With DFT (r2SCAN), we obtain for Ir₂SbSnSr in No. 129 a bare conduction-electron plasma energy Ep of 3.55 eV, a minimum unscreened plasma energy over polarizations of 2.30 eV, a lowest plasmon energy of 15.04 eV, a negative of the ratio of the real to the imaginary part of the permittivity at 633 nm of 0.12, a solar absorptance at zero transmittance of 43 % and a luminous transmittance T_lum for a 10 nm thin film of 35 %.